Computed values

DFT (r2SCAN) predicts that Zr7Sr2O16 in R-3 has a mean Bader atomic volume of strontium of 16.1 Å^3, a mean Bader atomic volume of zirconium of 10.1 Å^3 and a mean Bader atomic volume of oxygen of 13.5 Å^3. DFT (r2SCAN) predicts that AuGe13Si17P in Pm has a mean Bader atomic volume of gold of 28.1 Å^3, a mean Bader atomic volume of germanium of 22.6 Å^3, a mean Bader atomic volume of silicon of 19.4 Å^3 and a mean Bader atomic volume of phosphorus of 24.2 Å^3. DFT (r2SCAN) gives IrBiS in P2_1/c a mean Bader atomic volume of bismuth of 23.1 Å^3, a mean Bader atomic volume of iridium of 19.5 Å^3 and a mean Bader atomic volume of sulfur of 18.9 Å^3. r²SCAN+rVV10 gives Rb8I3Br4 in C2/m a mean Bader atomic volume of rubidium of 33.1 Å^3, a mean Bader atomic volume of iodine of 63.0 Å^3 and a mean Bader atomic volume of bromine of 52.6 Å^3. DFT (r2SCAN) gives CaAuSi in P-6m2 a mean Bader atomic volume of calcium of 13.8 Å^3, a mean Bader atomic volume of gold of 30.0 Å^3 and a mean Bader atomic volume of silicon of 21.7 Å^3. DFT (r2SCAN) predicts that Ca2La3Pd2 in C2/m has a mean Bader atomic volume of calcium of 19.3 Å^3, a mean Bader atomic volume of lanthanum of 35.8 Å^3 and a mean Bader atomic volume of palladium of 38.6 Å^3. r²SCAN+rVV10 gives Ag8SnTe6 in Pmn21 a mean Bader atomic volume of silver of 22.0 Å^3, a mean Bader atomic volume of tin of 23.0 Å^3 and a mean Bader atomic volume of tellurium of 34.0 Å^3. DFT (r2SCAN) predicts that Sn3Ru2Ti3 in P-62m has a mean Bader atomic volume of titanium of 10.6 Å^3, a mean Bader atomic volume of ruthenium of 20.8 Å^3 and a mean Bader atomic volume of tin of 22.8 Å^3. DFT (r2SCAN) predicts that TbRh2Si2 in I4/mmm has a mean Bader atomic volume of terbium of 16.0 Å^3, a mean Bader atomic volume of rhodium of 18.6 Å^3 and a mean Bader atomic volume of silicon of 14.0 Å^3. DFT (r2SCAN) predicts that MgP3O9 in Cc has a mean Bader atomic volume of magnesium of 4.7 Å^3, a mean Bader atomic volume of phosphorus of 2.9 Å^3 and a mean Bader atomic volume of oxygen of 16.7 Å^3. DFT (r2SCAN) predicts that Ga2CoFe in I4/mmm has a mean Bader atomic volume of iron of 11.8 Å^3, a mean Bader atomic volume of cobalt of 12.4 Å^3 and a mean Bader atomic volume of gallium of 12.3 Å^3. DFT (r2SCAN) gives Sn2Ni2Sr in P4/nmm a mean Bader atomic volume of strontium of 18.6 Å^3, a mean Bader atomic volume of nickel of 17.8 Å^3 and a mean Bader atomic volume of tin of 24.7 Å^3. DFT (r2SCAN) predicts that Ti6Mo5Ni in Cmmm has a mean Bader atomic volume of titanium of 10.4 Å^3, a mean Bader atomic volume of molybdenum of 20.6 Å^3 and a mean Bader atomic volume of nickel of 17.7 Å^3. r²SCAN+rVV10 gives Cd2Cs3GeBr9 in P-3m1 a mean Bader atomic volume of cesium of 38.9 Å^3, a mean Bader atomic volume of cadmium of 16.6 Å^3, a mean Bader atomic volume of germanium of 16.6 Å^3 and a mean Bader atomic volume of bromine of 36.8 Å^3. DFT (r2SCAN) gives Sn4PtRuCa2 in Amm2 a mean Bader atomic volume of calcium of 14.1 Å^3, a mean Bader atomic volume of ruthenium of 23.3 Å^3, a mean Bader atomic volume of platinum of 26.6 Å^3 and a mean Bader atomic volume of tin of 25.5 Å^3. DFT (r2SCAN) gives MoPt in Amm2 a mean Bader atomic volume of molybdenum of 13.3 Å^3 and a mean Bader atomic volume of platinum of 17.1 Å^3. DFT (r2SCAN) predicts that HfZrTiNi2Pd2As4 in Pm has a mean Bader atomic volume of hafnium of 13.3 Å^3, a mean Bader atomic volume of zirconium of 13.7 Å^3, a mean Bader atomic volume of titanium of 10.7 Å^3, a mean Bader atomic volume of nickel of 13.0 Å^3, a mean Bader atomic volume of palladium of 17.9 Å^3 and a mean Bader atomic volume of arsenic of 20.5 Å^3. r²SCAN+rVV10 predicts that MnSbS3 in Pnma has a mean Bader atomic volume of manganese of 10.1 Å^3, a mean Bader atomic volume of antimony of 21.3 Å^3 and a mean Bader atomic volume of sulfur of 24.2 Å^3. DFT (r2SCAN) gives Ir3YP in I4mm a mean Bader atomic volume of yttrium of 13.7 Å^3, a mean Bader atomic volume of iridium of 18.9 Å^3 and a mean Bader atomic volume of phosphorus of 12.5 Å^3. r²SCAN+rVV10 gives Hg3As2Br2 in P-1 a mean Bader atomic volume of mercury of 26.8 Å^3, a mean Bader atomic volume of arsenic of 24.5 Å^3 and a mean Bader atomic volume of bromine of 31.4 Å^3. DFT (r2SCAN) predicts that NaCaBe2B2O6F in Cc has a mean Bader atomic volume of sodium of 8.7 Å^3, a mean Bader atomic volume of calcium of 11.5 Å^3, a mean Bader atomic volume of beryllium of 1.3 Å^3, a mean Bader atomic volume of boron of 1.6 Å^3, a mean Bader atomic volume of oxygen of 15.2 Å^3 and a mean Bader atomic volume of fluorine of 13.6 Å^3. DFT (r2SCAN) predicts that GaCoHf in P-62m has a mean Bader atomic volume of hafnium of 13.6 Å^3, a mean Bader atomic volume of cobalt of 15.9 Å^3 and a mean Bader atomic volume of gallium of 15.7 Å^3. r²SCAN+U gives PbCo2SbO6 in R3 a mean Bader atomic volume of lead of 25.3 Å^3, a mean Bader atomic volume of cobalt of 8.4 Å^3, a mean Bader atomic volume of antimony of 9.3 Å^3 and a mean Bader atomic volume of oxygen of 14.0 Å^3. DFT (r2SCAN) gives Sc8PtCu2 in C2/m a mean Bader atomic volume of scandium of 14.5 Å^3, a mean Bader atomic volume of platinum of 41.7 Å^3 and a mean Bader atomic volume of copper of 33.9 Å^3. r²SCAN+U gives Ba2Nb3WO12 in R-3m a mean Bader atomic volume of barium of 29.7 Å^3, a mean Bader atomic volume of niobium of 8.8 Å^3, a mean Bader atomic volume of tungsten of 9.6 Å^3 and a mean Bader atomic volume of oxygen of 15.2 Å^3. DFT (r2SCAN) predicts that BeNaKH4 in P6_3 has a mean Bader atomic volume of potassium of 21.9 Å^3, a mean Bader atomic volume of sodium of 10.3 Å^3, a mean Bader atomic volume of beryllium of 2.3 Å^3 and a mean Bader atomic volume of hydrogen of 15.0 Å^3. DFT (r2SCAN) predicts that LaPt2Ga in Pnma has a mean Bader atomic volume of lanthanum of 20.2 Å^3, a mean Bader atomic volume of platinum of 23.0 Å^3 and a mean Bader atomic volume of gallium of 13.2 Å^3. DFT (r2SCAN) predicts that CdRb2O2 in Pbcn has a mean Bader atomic volume of rubidium of 25.7 Å^3, a mean Bader atomic volume of cadmium of 18.8 Å^3 and a mean Bader atomic volume of oxygen of 17.8 Å^3. DFT (r2SCAN) gives Ga2Pt2ScBa in P-3m1 a mean Bader atomic volume of barium of 28.0 Å^3, a mean Bader atomic volume of scandium of 10.6 Å^3, a mean Bader atomic volume of platinum of 28.6 Å^3 and a mean Bader atomic volume of gallium of 17.9 Å^3. r²SCAN+rVV10 gives PuRbTe4 in P4/nbm a mean Bader atomic volume of rubidium of 29.9 Å^3, a mean Bader atomic volume of plutonium of 22.5 Å^3 and a mean Bader atomic volume of tellurium of 40.7 Å^3. DFT (r2SCAN) predicts that CoMg2Sc in P4mm has a mean Bader atomic volume of scandium of 13.2 Å^3, a mean Bader atomic volume of magnesium of 16.6 Å^3 and a mean Bader atomic volume of cobalt of 30.0 Å^3. r²SCAN+rVV10 gives ThIn2BaBr8 in Pmmm a mean Bader atomic volume of barium of 27.7 Å^3, a mean Bader atomic volume of indium of 29.6 Å^3, a mean Bader atomic volume of thorium of 21.5 Å^3 and a mean Bader atomic volume of bromine of 36.8 Å^3.